When SrY3Mg4 (P4/mmm) is calculated with hybrid DFT (HSE06), the C33 is 46.58 GPa, the C44 is 34.44 GPa, the ν$_{H}$ is 0.258, the longitudinal sound velocity v$_{l}$ (polycrystalline) is 4.510 km/s, the transverse wave speed c$_{T}$ in a polycrystalline solid is 2.575 km/s and the elastic-constant Debye temperature T$_{D}$ is 274.9 K. When La2ScAg3 (P4/mmm) is calculated with HSEsol, the C33 is 97.58 GPa, the C44 is 28.86 GPa, the ν$_{H}$ is 0.343, the longitudinal sound velocity v$_{l}$ (polycrystalline) is 3.530 km/s, the transverse wave speed c$_{T}$ in a polycrystalline solid is 1.726 km/s and the elastic-constant Debye temperature T$_{D}$ is 199.3 K.